DFT results

[r²SCAN+rVV10 with HSE06 band edges] orthorhombic ZrGeTe4 (space group Cmc2_1), V_Zr, under the most favorable growth conditions for the defect: formation energy with Fermi level in mid gap = 1.15 eV
[r²SCAN] monoclinic Ag3F8 (space group P2_1/c), (10-1)-oriented surface, terminated by half a layer of Ag, with AgF3 beneath: surface energy = 0.32 J/m2
[r²SCAN] tetragonal MgZnS2 (space group P-4m2): electrons per atom (filled shells, Zn 3d) = 10, band centre from the valence band top (filled shells, Zn 3d) = -5.63 eV, electrons per atom (filled shells, S 3p) = 5.4, band centre from the valence band top (filled shells, S 3p) = -1.85 eV
[r²SCAN] orthorhombic Fe13Co3 (space group Amm2): plasma frequency = 5.86 eV, rms Fermi velocity = 5.73 ×10⁵ m/s, resistivity times mean free path = 10.6 ×10⁻¹⁶ Ω m², lowest plasma frequency = 5.85 eV, highest plasma frequency = 5.88 eV, resistivity times mean free path along best axis = 10.1 ×10⁻¹⁶ Ω m²
[r²SCAN+rVV10] tetragonal AgInGeTe4 (space group I-4): mean phonon frequency (Ag) = 78 cm-1, mean phonon frequency (In) = 113 cm-1, mean phonon frequency (Ge) = 180 cm-1, mean phonon frequency (Te) = 103 cm-1
[r²SCAN+U] YCoO3 (space group Pnma): density = 6.35 g/cm³
[r²SCAN] orthorhombic La11Al12O35 (space group Amm2): bulk modulus = 192 GPa
[r²SCAN] CaMgO2 (space group Pmmn): hole mass (along b) = 1.0 m_e, hole mass (along c) = 1.9 m_e, hole mass (along a) = 2.9 m_e
[r²SCAN] Sc2MgGa2 (space group P4/mbm): states at the Fermi level = 0.63 per eV per atom
[r²SCANh] monoclinic Li(H2SeO3)(HSeO3) (lithium trihydrogen selenite) (space group Pc): calculated least direct gap = 5.79 eV; vs observed: optical gap = 4.9 eV (single crystal, 293 K, optical absorption edge)
[r²SCAN] tetragonal LiNd5S8 (space group I-4): distance to the next valence band = 0.00 eV
[HSE] α-quartz silicon(IV) oxide, Ga_Si-Sn_Si: transition level above valence band (0/-1) = 1.59 eV, transition level below conduction band (0/-1) = 6.20 eV
[r²SCAN+rVV10 shifted to the HSE06 gap] orthorhombic Cs2CdI3Cl (space group Immm): refractive index at long wavelengths = 1.89, electronic permittivity = 3.58, refractive index at 589 nm = 1.96, birefringence at long wavelengths = 0.081, birefringence at 589 nm = 0.107, Abbe number = 16
[r²SCAN] FePd2 (space group Cmmm): energy of formation = -0.14 eV/atom
[r²SCAN+rVV10] tetragonal In4AsSe3 (space group I4/mmm): electrons per atom (filled shells, In 5s) = 1.3, band centre from the Fermi level (filled shells, In 5s) = -5.03 eV, electrons per atom (filled shells, In 5p) = 1.5, electrons per atom (filled shells, As 4s) = 1.6, band centre from the Fermi level (filled shells, As 4s) = -10.96 eV, electrons per atom (filled shells, As 4p) = 3.7
[GGA-PBEsol] trigonal VMoSiC3 (space group P3m1): density of states within about 0.4 eV of the Fermi level = 0.593 states/eV per atom, spin polarisation near the Fermi level = 3.70 %, largest spin moment on one atom = 0.162 μB
[r²SCAN+U] orthorhombic Mg14AlCrO16 (space group Pmmm): electron density of states mass = 0.73 m_e, effective density of conduction states at 300 K = 1.6e+19 per cm³, distance to the next conduction band of its spin = 2.03 eV, hole mass = 9.0 m_e, hole density of states mass = 11 m_e, effective density of valence states at 300 K = 9e+20 per cm³
[r²SCAN] Ga in place of Si at the interface of C49-TiSi2(021) on Si(110), 1.19×10¹⁴ per cm² (remark: the contact is strongly strained; the reference site may not be converged; an idealized interface; this method failed its lab check): segregation energy (from the interior of Si) = -0.98 eV, segregation energy (from the interior of C49-TiSi2) = -0.24 eV, partition energy (inside C49-TiSi2 less inside Si) = -0.75 eV
[HSE] tetragonal MgZn8 (space group I4/mmm): lowest optical phonon at the zone centre (negative if imaginary) = 64.52 cm⁻¹
[r²SCAN] orthorhombic Sc3Zr2Al (space group Cmmm): bulk modulus = 74 GPa
[r²SCAN] tetragonal Mn12Zn4CN3 (space group P4/mmm): resistivity times mean free path along worst axis = 76.4 ×10⁻¹⁶ Ω m², spin polarisation of current = -12 %
[r²SCAN] rhombohedral Ni3InSnS2 (space group R-3m): states at Fermi level with spin-orbit coupling = 0.43 per eV per atom
[r²SCAN] hexagonal InTaSe2 (space group P-6m2): unscreened plasma energy of free electrons = 3.48 eV, least unscreened plasma energy over polarisations = 2.74 eV, lowest plasmon = 7.10 eV, sunlight absorbed by an opaque piece = 57 %, daylight through a 10 nm film = 39 %, width of hyperbolic range = 0.06 eV
[dielectric-dependent PBE0] a-Sr0.8Hf0.2O0.73N0.31/SiGe interface (remark: a learned potential made the glass; this method failed its lab check): calculated insulator gap = 2.821 eV